| crystal | symmetry | functional | result |
|---|---|---|---|
| Ru3CuZn4 | Cmcm | PBEsol | conventional cell volume (32 atoms) 417.1 Å³ |
| AgNiO2 | P-4m2 | PBEsol | conventional cell volume 92.42 Å³; number of formula units Z 2; volume per atom 11.55 Å³ |
| tetragonal La$_{2}$GeSe | P4/mmm | r2SCAN+rVV10 | conventional cell volume (Z = 1) 117.2 Å³; volume per atom 29.29 Å³ |
| tetragonal NaTl$_{2}$MnO$_{3}$ | P4$_{2}$/mnm | PBE+U | conventional cell volume (28 atoms) 527.5 Å³; volume per atom 18.84 Å³ |
| rhombohedral Ni$_{2}$S$_{3}$ | R-3 | PBEsol | conventional cell volume (hexagonal axes) 432.7 Å³; number of atoms in the cell 30 |
| SrGe2 | P-3m1 | r2SCAN0 | conventional cell volume 75.30 Å³; number of formula units Z 1 |
| hexagonal AgZrPd$_{2}$ | P6$_{3}$/mmc | vdW-DF-cx | conventional cell volume (Z = 2) 140.4 Å³; volume per atom 17.55 Å³ |
| MoTiLi2O6 | Pmm2 | PET-OMat-S (machine-learned potential) | conventional cell volume (Z = 1) 124.5 Å³ |